Computed values

MgAg5Zn4 (space group P4/mmm) by r²SCAN → colour parameter L* 83, a* 6, b* 2, chroma C* 6
AgZr3O (space group Pm-3m, #221) by r²SCAN → colour parameter L* 79, a* -1, b* -1, chroma C* 1
La3Pd3Al (space group Cmcm) by r²SCAN → colour parameter L* 80, a* 0.00, b* 15, chroma C* 15
YNiGe3 (space group Cmmm) by r²SCAN → colour parameter L* 79, a* -1, b* 4, chroma C* 4
Ga4Ca3Ge2 (space group C2/m, #12) by r²SCAN → colour parameter L* 74, a* -2, b* 0.00, chroma C* 2
GaPt5P (space group P4/mmm, #123) by r²SCAN → colour parameter L* 82, a* 0.00, b* 0.00, chroma C* 0.00
BiGa3In3 (space group R-3, #148) by r²SCAN → colour parameter L* 93, a* 0.00, b* 0.00, chroma C* 0.00
ordered Ag3In0.8Ga0.2 (space group P4/mmm, #123) by r²SCAN → colour parameter L* 94, a* -4, b* 12, chroma C* 13